Simulation summary

| Formula | Space group | Functional | Result | measured |
|---|---|---|---|---|
| InS | P63/mmc | r2SCAN+rVV10 | electron eff. mass (ab plane) 0.21 m₀; electron m* (∥ c) 0.16 m₀ | InS (orthorhombic, Pnnm): electron mass = 0.4 m_e |
| AuSBr | P21/c | r2SCAN+rVV10 | electron mass parallel to the b-axis 0.84 m₀; electron mass 20° off the c-axis 1.4 m₀; electron effective mass at 20° from the normal to the bc plane 3.5 m₀ | - |
| AcH(CN2) | Cmcm | r2SCAN | electron m* (∥ c) 0.73 m₀; electron mass parallel to the b-axis 0.94 m₀; electron mass parallel to the a-axis 1.0 m₀ | - |
| Y5Lu11O24 | P1 | r2SCAN | electron mass 17° off the ab-plane normal 0.48 m₀; electron effective mass at 17° from the b axis 0.49 m₀; electron effective mass at 20° from the a axis 0.50 m₀ | - |
| LiInAs | P-3m1 | r2SCAN | electron eff. mass (ab plane) 0.096 m₀; electron m* (∥ c) 0.045 m₀ | - |
| Be2LiAsH2 | P21/m | r2SCAN | m_e* at 14° from [101] 0.43 m₀; electron mass parallel to the b-axis 0.59 m₀; m_e* at 9° from [10−1] 0.69 m₀ | - |
| CoZnF4 | P21/c | r2SCAN+U | m_e* at 2° from [101] 0.47 m₀; conduction-band effective mass normal to that direction 0.50 m₀ | - |
| PmH2Br | P-3m1 | r2SCAN+rVV10 | electron eff. mass (ab plane) 0.85 m₀; electron m* (∥ c) 1.0 m₀ | - |